r²SCAN, harmonic run on Mg2Pt3O8 (space group P63mc) finished: r2SCAN first phonon gap ω_top/ω_bottom (no gap = 1) = 1.18, zero-point energy (ZPE) calculated with r2SCAN = 75.4 meV atom⁻¹, harmonic vibrational entropy at 298 K from r2SCAN = 213 J/(mol K)